Compound  Space group  Case  Theory  Result
AlCu2Hf  P6_3/mmc  at the lattice parameters of TiCu2Al  r2SCAN  e-ph resistivity at room temperature (I ∥ ab) 19.31 μΩ·cm; c-axis electron-phonon resistivity at room temperature 15.31 μΩ·cm; electron-phonon coupling constant λ 0.225; average distance an electron travels between collisions at room temperature 11.53 nm
CoTa2  I4/mcm  -  r2SCAN  e-ph resistivity at room temperature (I ∥ ab) 47.55 μΩ·cm; c-axis electron-phonon resistivity at room temperature 50.38 μΩ·cm; electron-phonon coupling constant λ 0.534; average distance an electron travels between collisions at room temperature 2.784 nm
cuprostibite (dicopper antimonide)  -  -  PBEsol  e-ph resistivity at room temperature (I ∥ ab) 8.500 μΩ·cm; c-axis electron-phonon resistivity at room temperature 10.25 μΩ·cm; electron-phonon coupling constant λ 0.317; average distance an electron travels between collisions at room temperature 12.87 nm
Al2Cu2Pd2ZrHf  P-4m2  -  r2SCAN  e-ph resistivity at room temperature (I ∥ ab) 37.21 μΩ·cm; c-axis electron-phonon resistivity at room temperature 37.73 μΩ·cm; electron-phonon coupling constant λ 0.494; average distance an electron travels between collisions at room temperature 4.956 nm
lanthanum trialuminide  R-3m  -  r2SCAN  e-ph resistivity at room temperature (I ∥ ab) 53.39 μΩ·cm; c-axis electron-phonon resistivity at room temperature 62.22 μΩ·cm; electron-phonon coupling constant λ 0.628; average distance an electron travels between collisions at room temperature 4.096 nm
CuRhMo3Ti3  R3  -  r2SCAN  e-ph resistivity at room temperature (I ∥ ab) 117.9 μΩ·cm; c-axis electron-phonon resistivity at room temperature 90.77 μΩ·cm; electron-phonon coupling constant λ 0.706; average distance an electron travels between collisions at room temperature 1.881 nm
ZrYB4  P6/mmm  superlattice with 1/1 periodicity  r2SCAN  e-ph resistivity at room temperature (I ∥ ab) 8.407 μΩ·cm; electron-phonon coupling constant λ 0.280; average distance an electron travels between collisions at room temperature 15.51 nm
MoTiN2  P-6  -  r2SCAN  e-ph resistivity at room temperature (I ∥ ab) 28.71 μΩ·cm; c-axis electron-phonon resistivity at room temperature 48.24 μΩ·cm; electron-phonon coupling constant λ 0.199; average distance an electron travels between collisions at room temperature 10.76 nm
GaNiPd  P4/nmm  -  r2SCAN  e-ph resistivity at room temperature (I ∥ ab) 9.919 μΩ·cm; c-axis electron-phonon resistivity at room temperature 10.94 μΩ·cm; electron-phonon coupling constant λ 0.246; average distance an electron travels between collisions at room temperature 10.05 nm
ZnPd3  P-6m2  at the lattice parameters of Cu3Zn  r2SCAN  e-ph resistivity at room temperature (I ∥ ab) 2.663 μΩ·cm; c-axis electron-phonon resistivity at room temperature 3.624 μΩ·cm; electron-phonon coupling constant λ 0.131; average distance an electron travels between collisions at room temperature 29.27 nm
GaPd2Sc3  P4/mmm  -  r2SCAN  e-ph resistivity at room temperature (I ∥ ab) 19.20 μΩ·cm; c-axis electron-phonon resistivity at room temperature 38.42 μΩ·cm; electron-phonon coupling constant λ 0.362; average distance an electron travels between collisions at room temperature 5.990 nm
Sc2SeP  R-3m  -  r2SCAN  e-ph resistivity at room temperature (I ∥ ab) 15.30 μΩ·cm; c-axis electron-phonon resistivity at room temperature 26.91 μΩ·cm; electron-phonon coupling constant λ 0.262; average distance an electron travels between collisions at room temperature 9.081 nm
In3Ru2Ti3  P-62m  -  r2SCAN  e-ph resistivity at room temperature (I ∥ ab) 98.02 μΩ·cm; c-axis electron-phonon resistivity at room temperature 53.27 μΩ·cm; electron-phonon coupling constant λ 0.761; average distance an electron travels between collisions at room temperature 2.470 nm